DFT results

Calculations on Al (space group Fm-3m) (+1.6% biaxial strain in the (111) plane) with DFT (PBEsol) yield a product of resistivity and electron mean free path in the ab plane of 4.898 10⁻¹⁶ Ω m², a c-axis resistivity–mean free path product of 5.282 10⁻¹⁶ Ω m², an E<sub>strain</sub> of 3.257 meV/atom and an average in-plane normal stress (+ tensile, − compressive) of 2.212 GPa.
Calculations on rock-salt niobium carbide (space group No. 225) (under biaxial strain of +3% in the (001) plane) with DFT (PBEsol) yield a product of resistivity and electron mean free path in the ab plane of 7.384 10⁻¹⁶ Ω m², a c-axis resistivity–mean free path product of 7.048 10⁻¹⁶ Ω m², an E<sub>strain</sub> of 44.84 meV/atom and an average in-plane normal stress (+ tensile, − compressive) of 20.05 GPa.